Calculations on triclinic Sr<sub>2</sub>NpO<sub>5</sub>(OH) (P1, triclinic) with r²SCAN yield a calculated minimum direct band gap with spin-orbit coupling of 1.15 eV.